r²SCAN predicts that Fe6GeSi (P4/mmm) has a Ge magnetic moment of -0.13 μB and a Si magnetic moment of -0.16 μB. r²SCAN gives MoPd6Pt intermetallic (Amm2) a Mo magnetic moment of 0.26 μB. r²SCAN+U predicts that barium chromium tungsten oxide (BaCrWO6) (C2) has a Cr magnetic moment of 1.72 μB and a W magnetic moment of 0.04 μB. r²SCAN gives V2WAl intermetallic (Ama2) a W magnetic moment of -0.06 μB. r²SCAN predicts that Co5Pd (Cmmm) has a Pd magnetic moment of 0.27 μB. r²SCAN gives CoRh5Pt6 (Immm) a Co magnetic moment of 2.31 μB. r²SCAN predicts that titanium ruthenium selenide (Ti3RuSe6) (R-3) has a Ru magnetic moment of 0.10 μB. r²SCAN+U gives francium chromium vanadium fluoride (FrCrVF6) (Imma) a Cr magnetic moment of 2.51 μB and a V magnetic moment of 2.20 μB.